{"formula": "zinc silicate-III", "case": "Zn-on-Si antisite defect (Zn_Si)", "xc": "r²SCAN with HSE06 band edges", "remark": "further charges may be stable", "ZPL of the conduction-band-to-defect transition (initial charge state -1) [eV]": 1.51, "reorganisation energy λ for electron capture by a centre of charge -1 [eV]": 0.87, "average phonon energy for electron capture in charge state -1 [meV]": 55, "HR factor S, lower limit (e⁻ capture, charge state -1)": 15.8, "classical electron capture barrier for charge state -1 [eV]": 0.11, "emission maximum assuming radiative electron capture by a center of charge -1 [eV]": 0.63}
{"formula": "monoclinic PmPr2Cs3S6", "sg": "C2/m", "case": "vacant Cs site (Va_Cs), 4g (0, 0.33, 0)", "xc": "r²SCAN+rVV10 with HSE06 band edges", "remark": "further charges may be stable", "ZPL of the conduction-band-to-defect transition (initial charge state 0) [eV]": 2.59, "reorganisation energy λ for electron capture by a centre of charge 0 [eV]": 0.47, "average phonon energy for electron capture in charge state 0 [meV]": 23, "HR factor S, lower limit (e⁻ capture, charge state 0)": 20.5, "classical electron capture barrier for charge state 0 [eV]": 2.38, "emission maximum assuming radiative electron capture by a center of charge 0 [eV]": 2.12}
{"formula": "Bi3GaS6", "sg": "Cmc21", "case": "S on Ga's site", "xc": "r²SCAN+rVV10 with HSE06 band edges", "ZPL of the conduction-band-to-defect transition (initial charge state 0) [eV]": 1.23, "reorganisation energy λ for electron capture by a centre of charge 0 [eV]": 0.33, "average phonon energy for electron capture in charge state 0 [meV]": 31, "HR factor S, lower limit (e⁻ capture, charge state 0)": 10.6, "classical electron capture barrier for charge state 0 [eV]": 0.62, "emission maximum assuming radiative electron capture by a center of charge 0 [eV]": 0.90}
{"formula": "Ba6Te3SeS2", "sg": "C2/m", "case": "N on Te's site, site 4g at 0 0.34 0", "xc": "r²SCAN+rVV10 with HSE06 band edges", "0–0 transition energy for hole capture starting from charge state -1 [eV]": 1.33, "Franck–Condon relaxation energy on hole trapping by the -1 charge state [eV]": 0.74, "mean energy of the phonons coupled to hole capture by a centre of charge -1 [meV]": 16, "Huang–Rhys factor (lower bound) for hole capture in the -1 charge state": 47.5, "classical activation energy for non-radiative capture of a hole by the defect with charge -1 [eV]": 0.12, "Eem (radiative h⁺ capture, initial charge -1) [eV]": 0.59}
{"formula": "Zn8TeSe7", "sg": "F-43m", "case": "Te on Zn's site, site 16e at 0.62 0.62 0.62", "xc": "r²SCAN with HSE06 band edges", "remark": "further charges may be stable", "ZPL of the conduction-band-to-defect transition (initial charge state +1) [eV]": 1.47, "reorganisation energy λ for electron capture by a centre of charge +1 [eV]": 0.36, "average phonon energy for electron capture in charge state +1 [meV]": 19, "classical electron capture barrier for charge state +1 [eV]": 0.86, "emission maximum assuming radiative electron capture by a center of charge +1 [eV]": 1.11, "emission FWHM at 300 K for electron capture in charge state +1 [eV]": 0.33}
{"formula": "LiScO2", "sg": "I41/amd", "case": "N on O's site", "xc": "r²SCAN with HSE06 band edges", "ZPL of the conduction-band-to-defect transition (initial charge state 0) [eV]": 3.60, "average phonon energy for electron capture in charge state 0 [meV]": 69, "emission maximum assuming radiative electron capture by a center of charge 0 [eV]": 2.32}
{"formula": "monoclinic BaTi5O11 (barium pentatitanate)", "sg": "P21/c", "case": "Ti self-interstitial (Ti_i)", "xc": "HSE", "0–0 transition energy for hole capture starting from charge state +3 [eV]": 3.25, "Franck–Condon relaxation energy on hole trapping by the +3 charge state [eV]": 1.12, "mean energy of the phonons coupled to hole capture by a centre of charge +3 [meV]": 80, "Huang–Rhys factor (lower bound) for hole capture in the +3 charge state": 14.0, "classical activation energy for non-radiative capture of a hole by the defect with charge +3 [eV]": 1.01, "Eem (radiative h⁺ capture, initial charge +3) [eV]": 2.13}
{"formula": "rhombohedral Hf7Ca2O16", "sg": "R-3", "case": "N dopant on an O site (N_O), 6c position, (x, y, z) = (0, 0, 0.43)", "xc": "r²SCAN with HSE06 band edges", "remark": "further charges may be stable", "ZPL of the conduction-band-to-defect transition (initial charge state 0) [eV]": 4.50, "reorganisation energy λ for electron capture by a centre of charge 0 [eV]": 1.35, "average phonon energy for electron capture in charge state 0 [meV]": 54, "HR factor S, lower limit (e⁻ capture, charge state 0)": 25.0, "emission maximum assuming radiative electron capture by a center of charge 0 [eV]": 3.15}
{"formula": "triclinic Zr3La4O12", "sg": "P1", "case": "Zr self-interstitial (Zr_i)", "xc": "r²SCAN with HSE06 band edges", "0–0 transition energy for hole capture starting from charge state +3 [eV]": 3.63, "Franck–Condon relaxation energy on hole trapping by the +3 charge state [eV]": 0.82, "mean energy of the phonons coupled to hole capture by a centre of charge +3 [meV]": 60, "Huang–Rhys factor (lower bound) for hole capture in the +3 charge state": 13.6, "classical activation energy for non-radiative capture of a hole by the defect with charge +3 [eV]": 2.42, "Eem (radiative h⁺ capture, initial charge +3) [eV]": 2.81}
{"formula": "monoclinic C11H13ClN2O2", "sg": "P21", "case": "vacant H site (Va_H), Wyck. 2a, frac. coords. 0.18 0.02 0.57", "xc": "r²SCAN+rVV10 with HSE06 band edges", "ZPL of the conduction-band-to-defect transition (initial charge state 0) [eV]": 2.49, "reorganisation energy λ for electron capture by a centre of charge 0 [eV]": 0.35, "average phonon energy for electron capture in charge state 0 [meV]": 133, "emission maximum assuming radiative electron capture by a center of charge 0 [eV]": 2.14, "emission FWHM at 300 K for electron capture in charge state 0 [eV]": 0.51}
{"formula": "monoclinic VSr2N3", "sg": "C2/c", "case": "Si dopant on a vanadium site (Si_V)", "xc": "r²SCAN with HSE06 band edges", "remark": "further charges may be stable", "ZPL of the conduction-band-to-defect transition (initial charge state 0) [eV]": 1.88, "reorganisation energy λ for electron capture by a centre of charge 0 [eV]": 0.46, "average phonon energy for electron capture in charge state 0 [meV]": 62, "HR factor S, lower limit (e⁻ capture, charge state 0)": 7.5, "classical electron capture barrier for charge state 0 [eV]": 1.09, "emission maximum assuming radiative electron capture by a center of charge 0 [eV]": 1.41}
{"formula": "WO3", "sg": "P21/c", "case": "interstitial Fe", "xc": "r²SCAN with HSE06 band edges", "remark": "further charges may be stable", "ZPL of the conduction-band-to-defect transition (initial charge state +4) [eV]": 2.20}
{"formula": "monoclinic Ti2RbBr9", "sg": "P2/c", "case": "Ta dopant on a Ti site (Ta_Ti)", "xc": "r²SCAN+rVV10 with HSE06 band edges", "0–0 transition energy for hole capture starting from charge state 0 [eV]": 1.77, "Franck–Condon relaxation energy on hole trapping by the 0 charge state [eV]": 0.47, "mean energy of the phonons coupled to hole capture by a centre of charge 0 [meV]": 28, "Huang–Rhys factor (lower bound) for hole capture in the 0 charge state": 16.9, "Eem (radiative h⁺ capture, initial charge 0) [eV]": 1.31}
{"formula": "rhombohedral BiAgP2Se6", "sg": "R-3", "case": "O dopant on a Se site (O_Se), 18f lattice site located at 0.0, 0.37, 0.63", "xc": "r²SCAN+rVV10 with HSE06 band edges", "0–0 transition energy for hole capture starting from charge state -2 [eV]": 1.49, "Franck–Condon relaxation energy on hole trapping by the -2 charge state [eV]": 0.65, "mean energy of the phonons coupled to hole capture by a centre of charge -2 [meV]": 24, "classical activation energy for non-radiative capture of a hole by the defect with charge -2 [eV]": 0.28, "Eem (radiative h⁺ capture, initial charge -2) [eV]": 0.85, "PL FWHM (300 K, hole capture, initial charge -2) [eV]": 0.45}
{"formula": "monoclinic NaCaSiO4H", "sg": "P21", "case": "Si self-interstitial (Si_i)", "xc": "r²SCAN with HSE06 band edges", "0–0 transition energy for hole capture starting from charge state -2 [eV]": 5.47, "Franck–Condon relaxation energy on hole trapping by the -2 charge state [eV]": 1.45, "mean energy of the phonons coupled to hole capture by a centre of charge -2 [meV]": 67, "Huang–Rhys factor (lower bound) for hole capture in the -2 charge state": 21.8, "classical activation energy for non-radiative capture of a hole by the defect with charge -2 [eV]": 2.79, "Eem (radiative h⁺ capture, initial charge -2) [eV]": 4.02}
{"formula": "cubic TaCoSr2O6", "sg": "Fm-3m", "case": "O self-interstitial (O_i)", "xc": "r²SCAN with HSE06 band edges", "remark": "further charges may be stable", "0–0 transition energy for hole capture starting from charge state -1 [eV]": 2.99, "Franck–Condon relaxation energy on hole trapping by the -1 charge state [eV]": 1.55, "Eem (radiative h⁺ capture, initial charge -1) [eV]": 1.44, "PL FWHM (300 K, hole capture, initial charge -1) [eV]": 0.70}
{"formula": "Be2PN3", "sg": "Cmc21", "case": "S on N's site, site 8b at 0.16 0.17 0.38", "xc": "r²SCAN with HSE06 band edges", "0–0 transition energy for hole capture starting from charge state 0 [eV]": 5.08, "Franck–Condon relaxation energy on hole trapping by the 0 charge state [eV]": 1.80, "mean energy of the phonons coupled to hole capture by a centre of charge 0 [meV]": 82, "Huang–Rhys factor (lower bound) for hole capture in the 0 charge state": 22.0, "classical activation energy for non-radiative capture of a hole by the defect with charge 0 [eV]": 1.50, "Eem (radiative h⁺ capture, initial charge 0) [eV]": 3.29}
{"formula": "tetragonal BeCd4S5", "sg": "I-4", "case": "vanadium dopant on a Cd site", "xc": "r²SCAN with HSE06 band edges", "0–0 transition energy for hole capture starting from charge state 0 [eV]": 1.89, "Franck–Condon relaxation energy on hole trapping by the 0 charge state [eV]": 0.56, "mean energy of the phonons coupled to hole capture by a centre of charge 0 [meV]": 35, "Huang–Rhys factor (lower bound) for hole capture in the 0 charge state": 15.9, "classical activation energy for non-radiative capture of a hole by the defect with charge 0 [eV]": 0.80, "Eem (radiative h⁺ capture, initial charge 0) [eV]": 1.33}
{"formula": "rhombohedral Sr6ScAlB6O18", "sg": "R-3", "case": "Mg dopant on a Sc site (Mg_Sc)", "xc": "r²SCAN with HSE06 band edges", "remark": "further charges may be stable", "ZPL of the conduction-band-to-defect transition (initial charge state 0) [eV]": 5.35, "reorganisation energy λ for electron capture by a centre of charge 0 [eV]": 1.33, "average phonon energy for electron capture in charge state 0 [meV]": 82, "HR factor S, lower limit (e⁻ capture, charge state 0)": 16.2, "classical electron capture barrier for charge state 0 [eV]": 3.03, "emission maximum assuming radiative electron capture by a center of charge 0 [eV]": 4.02}
{"formula": "KSc2F7", "sg": "Cmmm", "case": "Zn on Sc's site", "xc": "r²SCAN with HSE06 band edges", "remark": "further charges may be stable", "ZPL of the conduction-band-to-defect transition (initial charge state 0) [eV]": 5.35, "reorganisation energy λ for electron capture by a centre of charge 0 [eV]": 2.57, "average phonon energy for electron capture in charge state 0 [meV]": 59, "HR factor S, lower limit (e⁻ capture, charge state 0)": 43.7, "classical electron capture barrier for charge state 0 [eV]": 0.75, "emission maximum assuming radiative electron capture by a center of charge 0 [eV]": 2.78}
{"formula": "rhombohedral BaTiO3", "sg": "R3m", "case": "Fe on Ba's site", "xc": "r²SCAN with HSE06 band edges", "remark": "further charges may be stable", "0–0 transition energy for hole capture starting from charge state 0 [eV]": 2.42, "Franck–Condon relaxation energy on hole trapping by the 0 charge state [eV]": 1.67, "mean energy of the phonons coupled to hole capture by a centre of charge 0 [meV]": 38, "Huang–Rhys factor (lower bound) for hole capture in the 0 charge state": 43.7, "classical activation energy for non-radiative capture of a hole by the defect with charge 0 [eV]": 0.08}
{"formula": "maricite-type VMgAgO4", "case": "Mg-on-Ag antisite defect (Mg_Ag)", "xc": "r²SCAN with HSE06 band edges", "remark": "further charges may be stable", "0–0 transition energy for hole capture starting from charge state 0 [eV]": 3.00}
{"formula": "monoclinic ordered Mg0.5Cd0.5Te", "sg": "Cm", "case": "Co dopant on a Mg site (Co_Mg), Wyck. 2a, frac. coords. 0.25 0 0.75", "xc": "r²SCAN+rVV10 with HSE06 band edges", "0–0 transition energy for hole capture starting from charge state -1 [eV]": 1.82, "Franck–Condon relaxation energy on hole trapping by the -1 charge state [eV]": 0.19, "mean energy of the phonons coupled to hole capture by a centre of charge -1 [meV]": 18, "Huang–Rhys factor (lower bound) for hole capture in the -1 charge state": 10.6, "classical activation energy for non-radiative capture of a hole by the defect with charge -1 [eV]": 3.56, "Eem (radiative h⁺ capture, initial charge -1) [eV]": 1.63}
{"formula": "cubic ordered Mg0.75Cd0.25Te", "sg": "P-43m", "case": "Te-on-Cd antisite defect (Te_Cd)", "xc": "r²SCAN+rVV10 with HSE06 band edges", "ZPL of the conduction-band-to-defect transition (initial charge state +1) [eV]": 1.94, "reorganisation energy λ for electron capture by a centre of charge +1 [eV]": 0.54, "average phonon energy for electron capture in charge state +1 [meV]": 19, "HR factor S, lower limit (e⁻ capture, charge state +1)": 29.0, "classical electron capture barrier for charge state +1 [eV]": 0.90, "emission maximum assuming radiative electron capture by a center of charge +1 [eV]": 1.40}
{"formula": "monoclinic GeSiSe3", "sg": "C2/m", "case": "F dopant on a Se site (F_Se), lattice site 4i, frac. coords [0.31, 0, 0.12]", "xc": "r²SCAN+rVV10 with HSE06 band edges", "ZPL of the conduction-band-to-defect transition (initial charge state 0) [eV]": 0.83, "reorganisation energy λ for electron capture by a centre of charge 0 [eV]": 0.39, "average phonon energy for electron capture in charge state 0 [meV]": 17, "HR factor S, lower limit (e⁻ capture, charge state 0)": 23.2, "classical electron capture barrier for charge state 0 [eV]": 0.12, "emission maximum assuming radiative electron capture by a center of charge 0 [eV]": 0.43}
{"formula": "tetrabasic lead sulfate (Pb5O4(SO4))", "case": "Mn dopant on a Pb site (Mn_Pb), on the 4e position, fractional coordinates 0.38, 0.06, 0.62", "xc": "r²SCAN with HSE06 band edges", "remark": "further charges may be stable", "ZPL of the conduction-band-to-defect transition (initial charge state +1) [eV]": 2.22, "reorganisation energy λ for electron capture by a centre of charge +1 [eV]": 1.30, "average phonon energy for electron capture in charge state +1 [meV]": 59, "classical electron capture barrier for charge state +1 [eV]": 0.16, "emission maximum assuming radiative electron capture by a center of charge +1 [eV]": 0.91, "emission FWHM at 300 K for electron capture in charge state +1 [eV]": 0.72}
{"formula": "orthorhombic YSi3N5", "sg": "P212121", "case": "S dopant on a N site (S_N), Wyck. 4a, frac. coords. 0.18 0.7 0.7", "xc": "r²SCAN with HSE06 band edges", "0–0 transition energy for hole capture starting from charge state -1 [eV]": 3.78, "Franck–Condon relaxation energy on hole trapping by the -1 charge state [eV]": 1.17, "mean energy of the phonons coupled to hole capture by a centre of charge -1 [meV]": 62, "Huang–Rhys factor (lower bound) for hole capture in the -1 charge state": 18.9, "classical activation energy for non-radiative capture of a hole by the defect with charge -1 [eV]": 1.46, "Eem (radiative h⁺ capture, initial charge -1) [eV]": 2.61}
{"formula": "monoclinic AgK2As3Se6", "sg": "P21/c", "case": "Se self-interstitial (Se_i)", "xc": "r²SCAN+rVV10 with HSE06 band edges", "remark": "further charges may be stable", "0–0 transition energy for hole capture starting from charge state -2 [eV]": 1.45, "Franck–Condon relaxation energy on hole trapping by the -2 charge state [eV]": 0.47, "mean energy of the phonons coupled to hole capture by a centre of charge -2 [meV]": 13, "Huang–Rhys factor (lower bound) for hole capture in the -2 charge state": 35.3, "classical activation energy for non-radiative capture of a hole by the defect with charge -2 [eV]": 0.52, "Eem (radiative h⁺ capture, initial charge -2) [eV]": 0.98}
{"formula": "Ca2Ge3O8", "sg": "C2/m", "case": "O vacancy, site 8j at 0.1 0.22 0.89", "xc": "r²SCAN with HSE06 band edges", "remark": "further charges may be stable", "0–0 transition energy for hole capture starting from charge state 0 [eV]": 2.69, "Franck–Condon relaxation energy on hole trapping by the 0 charge state [eV]": 1.44, "mean energy of the phonons coupled to hole capture by a centre of charge 0 [meV]": 47, "Huang–Rhys factor (lower bound) for hole capture in the 0 charge state": 30.6, "classical activation energy for non-radiative capture of a hole by the defect with charge 0 [eV]": 0.27, "Eem (radiative h⁺ capture, initial charge 0) [eV]": 1.25}
{"formula": "tetragonal AlSr2BaO4F", "sg": "I4/mcm", "case": "vacant F site (Va_F)", "xc": "r²SCAN with HSE06 band edges", "0–0 transition energy for hole capture starting from charge state 0 [eV]": 3.20, "mean energy of the phonons coupled to hole capture by a centre of charge 0 [meV]": 44, "Eem (radiative h⁺ capture, initial charge 0) [eV]": 2.27}
{"formula": "monoclinic Al2Si2O7", "sg": "C2/c", "case": "Ti dopant on an Al site (Ti_Al)", "xc": "r²SCAN with HSE06 band edges", "0–0 transition energy for hole capture starting from charge state 0 [eV]": 3.67, "Franck–Condon relaxation energy on hole trapping by the 0 charge state [eV]": 1.10, "mean energy of the phonons coupled to hole capture by a centre of charge 0 [meV]": 97, "Huang–Rhys factor (lower bound) for hole capture in the 0 charge state": 11.3, "classical activation energy for non-radiative capture of a hole by the defect with charge 0 [eV]": 1.49, "Eem (radiative h⁺ capture, initial charge 0) [eV]": 2.57}
{"formula": "monoclinic SiSe2 (silicon diselenide)", "sg": "P21/c", "case": "Br dopant on a Se site (Br_Se), on the 4e position, fractional coordinates 0.28, 0.03, 0.62", "xc": "r²SCAN+rVV10 with HSE06 band edges", "ZPL of the conduction-band-to-defect transition (initial charge state 0) [eV]": 1.55, "reorganisation energy λ for electron capture by a centre of charge 0 [eV]": 1.42}